Computed values

rSCAN gives the niobium hydride NbH (I4/mmm) (under biaxial strain of +1.5% in the (001) plane) a DOS near EF (about ±0.2 eV) of 0.360 states/eV per atom and a mean carrier speed at the Fermi energy of 6.189 10⁵ m/s.
DFT-r2SCAN gives the titanium molybdenum nickel boride TiMoNi2B2 (Pmn21) a magnetization M of 0.00 μ_B/atom.